DFT results

## hawleyite (CdS)
PET-OMat-S+D3(BJ) (machine-learned potential) results
unit cell volume (Z = 4): 201.5 Å³

## Sc2OSeTe [Cm]
PBEsol results
remark: doubtful: the cells may differ in a second way, such as a distortion that only some of them made, so their differences needn't come from the stated change
volume of the conventional unit cell (30 atoms): 592.8 Å³

## U2SiAs [C2/m, no. 12]
r2SCAN results
volume of the unit cell: 381.1 Å³
number of formula units Z: 4
volume per atom: 23.82 Å³

## Zr6RuCd2 [P-62m, no. 189]
HSE06 results
unit-cell volume: 195.4 Å³
number of formula units Z: 1

## Mg2Be3STe4 [R3m, no. 160]
PBEsol results
cell volume V (hexagonal axes, 30 atoms): 732.9 Å³
volume per atom: 24.43 Å³

## NaLiNi2O4 [C2/m, no. 12]
PET-OMat-S (machine-learned potential) results
unit cell volume: 151.6 Å³
number of formula units Z: 2
volume per atom: 9.476 Å³

## Ta2V3Mn [R-3m, no. 166]
BEEF-vdW results
conventional cell volume (hexagonal axes, Z = 3): 263.7 Å³
volume per atom: 14.65 Å³

## Li2ScGaTe4 [I-4, no. 82]
PBEsol results
unit cell volume (Z = 2): 497.9 Å³

## In2GaAs3 [I-4m2, no. 119]
r2SCAN results
unit-cell volume (12 atoms): 318.1 Å³
volume per atom: 26.51 Å³

## InO [P41212, no. 92]
r2SCAN results
conventional cell volume (Z = 8): 351.8 Å³

## Pb2TiMoO6 [P4/mmm, no. 123]
CHGNet 0.3.0 (machine-learned potential) results
volume of the unit cell (Z = 1): 132.7 Å³

## CaAuAgSi2 [F222]
r2SCAN results
unit cell volume (20 atoms): 377.4 Å³

## BN [Fmm2]
r²SCAN+rVV10 results
unit cell volume (8 atoms): 70.81 Å³

## 6H-perovskite Ba3BiIr2O9
r2SCAN results
unit cell volume (Z = 4): 904.2 Å³
volume per atom: 15.07 Å³

## ordered Ge0.125Si0.875C [P-4m2, no. 115]
r2SCAN results
unit cell volume (16 atoms): 168.3 Å³

## FePdNi2Pt [P1, no. 1]
r2SCAN results
unit-cell volume (Z = 2): 128.6 Å³